According to HSE, orthorhombic Li5MnPt6 [Immm, #71] (nonmagnetic calculation) (remark: doubtful: it includes the strain energy of another functional's geometry) has an E − EFM (FM-initialized reference) of 3440 meV per Mn atom.